Simulation summary

non-crystalline Al0.405Si0.335La0.26O1.667 by r2SCAN (remark: a learned potential made the glass) -> formation energy E_f -3.234 eV/atom
SnGeTe3 (space group Ima2), (010) surface, 18.9 Å film by HSE06 -> calculated energy gap 0.00 eV
BaGdCuTe3 (space group Cmcm) by HSE06 -> calculated smallest direct gap 1.46 eV, calculated fundamental gap including spin–orbit effects 0.95 eV
Sc2Ti3N4 (space group P-3m1) by PBEsol (remark: without LO-TO splitting) -> maximum zone-center phonon frequency (no LO-TO splitting) 612 cm-1
Sc3HfZr2Ni6 (space group C2/m), +2% isotropic strain within the (001) plane by r²SCAN+rVV10 -> volume 16.0 Å³/atom
Al2SbAs (space group P-4m2), Sb vacancy by r²SCAN+rVV10 with HSE06 band edges (remark: further charges may be stable) -> E_ZPL (electron capture, initial charge +1) 0.83 eV, Franck-Condon shift dFC for capture of an electron by a center of charge +1 0.43 eV, mean energy of the phonons coupled to electron capture by a center of charge +1 18 meV, S (Huang–Rhys, lower bound) for e⁻ capture at q = +1 24.1, classical barrier for electron capture by multiphonon emission at a center of charge +1 0.10 eV, PL peak position for radiative electron capture by the +1 charge state 0.41 eV
LaAlSe3 (space group C2/m) by r²SCAN+rVV10 -> hole effective mass along the b axis 0.50 m_e, hole mass along an axis tilted 8° from [101] 0.82 m_e, mh* (27° from c) 1.1 m_e
TiFe4Ga3 (space group Pmmm) by r2SCAN -> rigidity modulus 54.3 GPa, Young's modulus of elasticity 143 GPa, Poisson ratio (ν) 0.31, theoretical density 7.48 g/cm^3, bulk modulus of elasticity 128 GPa, universal anisotropy index A^U 3.1